Computed values

non-crystalline AlO0.75N0.5 by r2SCAN+rVV10 (remark: a learned potential made the glass) → high-frequency dielectric constant 3.43, relative permittivity εr (static) 8.93
Pb4Sn3S6Se [Cm], neutral Pb vacancy (site 4 of 4), 42-atom cell by HSE → calculated largest gap near EF 0.615 eV, calculated energy separation between the highest filled and lowest empty states 0.000 eV
NiCr2S4 [C2/m, No. 12], temp. 300 K by r²SCAN → median free path ℓ of the phonons that carry heat 33 nm, median group velocity of heat-carrying phonons 3.3 km s⁻¹, median relaxation time of heat-carrying phonons 9.4 ps
C4H8CoO7 [P-1] by r2SCAN+U+rVV10 → stiffness matrix element C44 25.4 GPa, stiffness matrix element C55 6.5 GPa, stiffness matrix element C66 18.2 GPa, stiffness matrix element C14 -3.4 GPa, stiffness matrix element C15 2.9 GPa, stiffness matrix element C16 3.7 GPa
MgPdAl3 [Pnma, No. 62] by r²SCAN → ε2 at 0.5 eV excluding the intraband (Drude) term 77, ε2 at 0.75 eV excluding the intraband (Drude) term 89, ε2 at 1 eV excluding the intraband (Drude) term 59, ε2 at 1.25 eV excluding the intraband (Drude) term 42, ε2 at 1.5 eV excluding the intraband (Drude) term 33, ε2 at 2 eV excluding the intraband (Drude) term 28
Ba4NbTaO9 [P63/m], random alloy by HSE → band gap to the lowest conduction state at the zone centre (Γ) 5.56 eV
ZrH2(101) (I4/mmm) on top of InGa3N4(010) (Cm) [wurtzite (11-20)] by r2SCAN+rVV10 → shortest nearest-neighbour distance across the interface 2.21 angstrom, dipole-induced potential shift at the interface -0.49 eV
ordered Ga0.25Al0.75N [R3m, No. 160] by GGA-PBEsol → lowest zone-center optical phonon frequency (negative if imaginary) 124.9 cm⁻¹, mean high-frequency relative permittivity 4.917, static refractive index n(0) averaged over directions 2.217, ne − no -0.004
Sr2NpHfS6 [P21/c, No. 14], Mössbauer hyperfine parameters of 237Np by r²SCAN → neptunium isomer shift referenced to NpAl2 -4 mm/s
La12MgGe5 [Immm, No. 71] by r²SCAN → magnetization M 0.09 Bohr magnetons per atom
Pnma GeS(001) on P-3m1 Mg3Nb6O11(11-20) by r2SCAN+rVV10 → W_sep 1.50 J/m2, shortest nearest-neighbour distance across the interface 1.91 angstrom, dipole-induced potential shift at the interface 0.55 eV
Mg3MnTa2N6 [C2/m] by r²SCAN → electronic density of states at the Fermi level N(EF) 0.098 per eV per atom
Ca2AgAl [P4/mmm] by r²SCAN → heat of formation -0.23 eV per atom
NiW2O6 [P21/c, No. 14] by r²SCAN → density 8.93 g cm⁻³, formation energy with respect to competing phases 53 meV atom⁻¹, cohesive energy 6.20 eV per atom
Ag2ZnF8 [P21/c, No. 14] by r²SCAN → phonon free energy at 50 K 49 meV atom⁻¹, phonon free energy at 100 K 46 meV atom⁻¹, phonon free energy at 200 K 32 meV atom⁻¹, phonon free energy at 298 K 8 meV atom⁻¹, phonon free energy at 600 K -103 meV atom⁻¹, phonon free energy at 1000 K -308 meV atom⁻¹
TaOF3 (tantalum oxytrifluoride) [Cmcm, No. 63] by r2SCAN+rVV10 → volume per atom 12.8 Å³/atom
Cu2TiSn [P63/mmc, No. 194] by r²SCAN → electronic density of states at the Fermi level N(EF) 0.32 per eV per atom
ZrCuAl2 [C2/m, No. 12], Ti(Zr) (16-fold site), 1 of 9 replaced by r²SCAN → lattice parameter a 9.118 angstrom, b lattice parameter 5.266 angstrom, c-axis length 8.491 angstrom, mean dopant–neighbour distance over the 16 closest atoms 3.057 angstrom, change in average atomic volume -0.931 %
GdPtF7 [P21/c, No. 14] by r²SCAN → Vzz(Gd) -10.5 ×10²¹ V/m², quadrupole asymmetry parameter for gadolinium 0.23, magnitude of the Gd quadrupole coupling constant 324 MHz, highest Gd NQR frequency 163 MHz
Cs3Ca2I2Br5 [I4/mmm] by r2SCAN+rVV10 → effective mass of electrons 0.73 mₑ
BaP3 [C2/m, No. 12], temp. 600 K by r²SCAN → phonon frequency below which 50% of the heat is carried for a grain size of 100 nm 52 cm⁻¹, phonon frequency below which 90% of the heat is carried for a grain size of 100 nm 104 cm⁻¹
ScPt2Si2 [C2/m, No. 12] by r²SCAN (remark: metallic, and in good metals electrons carry most of the heat) → electronic thermal conductivity κe at 300 K estimated using the Wiedemann-Franz law 41 W m-1 K-1, B/G 2.58, longitudinal acoustic velocity 5.10 km s⁻¹, transverse speed of sound 2.57 km s⁻¹, average acoustic velocity 2.89 km s⁻¹, TD 338 K, κ_min 0.88 W m-1 K-1
ordered Mg0.5Zn0.5Cu2In [P4/mmm, No. 123] by r²SCAN (remark: metallic, and in good metals electrons carry most of the heat) → B/G 2.64, longitudinal acoustic velocity 4.41 km s⁻¹, transverse speed of sound 2.21 km s⁻¹, average acoustic velocity 2.48 km s⁻¹, TD 299 K, κ_min 0.81 W m-1 K-1
Mg3Pd2CuGa3 [P-62m] by LAK → calculated band-gap energy 0.00 eV